Simulation summary

1. Be₃Ir [I4/mmm]: DFT-r2SCAN unit cell volume 76.88 Å³, number of formula units Z 2, volume per atom 9.610 Å³
2. BiMnS₂Br [C2/m]: PET-OMat-S (machine-learned potential) (remark: not the ground state) unit-cell volume (Z = 4) 480.5 Å³